Computed values

According to GGA-PBEsol, W₃TiSi₈ (tungsten titanium silicide) (Immm) has a cell volume of 323.1 Å³ and a number of atoms in the cell of 24. According to r²SCAN, intermetallic Hf₃Rh₄Ag (R-3m) has a cell volume (hexagonal axes) of 398.4 Å³ and a number of formula units Z of 3. At the r2SCAN+rVV10 level, LiGaGeO₄ (P4₁22) shows a cell volume (Z = 4) of 264.6 Å³ and a volume per atom of 9.450 Å³. At the r²SCAN level, intermetallic CoBe₅ (P-3m1) shows a cell volume (12 atoms) of 97.92 Å³. According to r²SCAN, TaRhP (P-62m) has a cell volume of 127.8 Å³ and a number of atoms in the cell of 9. At the SevenNet-0 (machine-learned potential) level, ZrCd3 (Pm-3m) shows a cell volume (4 atoms) of 87.05 Å³ and a volume per atom of 21.76 Å³. According to rev-vdW-DF2, Hf₃TiSe₈ (hafnium titanium selenide) (P-3m1) has a cell volume of 287.8 Å³ and a number of formula units Z of 1. According to r²SCAN, intermetallic Mg₄Ag₄Zn₃ (I4/mmm) has a cell volume (Z = 2) of 377.1 Å³.